Computed values

When the radium protactinium oxide Ra3PaO6 (R-3) is calculated with r2SCAN, the total magnetic moment per atom is 0.10 μB/atom.
We ran a dielectric-dependent hybrid + spin-orbit coupling on a β-(AlxGa1−x)2O3 (x = 0.375)/β-Ga2O3 heterostructure, (001) orientation, at the in-plane lattice constant of β-Al0.75Ga1.25O3 (remark: this method failed a lab check: barrier for holes) and found that its valence-band edge of β-Al0.75Ga1.25O3 above that of β-Ga2O3 is -0.039 eV.
When Ti3Ga2Al3 (Pmmm) is calculated with r2SCAN, the cell volume per atom is 15.6 Å^3/atom.
When the erbium nickel germanide ErNiGe3 (Cmmm) is calculated with r2SCAN, the spectral reflectance R(λ) at 450 nm is 51 %, the spectral reflectance R(λ) at 550 nm is 54 %, the spectral reflectance R(λ) at 633 nm is 57 % and the spectral reflectance R(λ) at 650 nm is 57 %.
When AuSbS2 (C2/c) is calculated with r²SCAN+rVV10, the heat of formation is -0.18 eV per atom.
When Mn3Fe2Cr(PO4)6 (P1) is calculated with HSE06, the calculated bandgap energy is 1.15 eV.
When V(Ca) in aragonite CaCO3 (in the growth regime where the defect forms most readily) is calculated with r²SCAN with HSE06 band edges (remark: further charges may be stable), the defect formation energy E^f for a mid-gap Fermi level is 0.27 eV.
We ran PBEsol on TlScF6 (R-3) (+1.2% uniaxial strain along [0001]) and found that its minimum optical phonon frequency ω_min at the Γ point (imaginary modes negative) is 82.61 cm^-1, its ε∞ (isotropic average) is 2.548, its long-wavelength refractive index n∞ averaged over polarisation directions is 1.596 and its optical birefringence (extraordinary minus ordinary) is 0.027.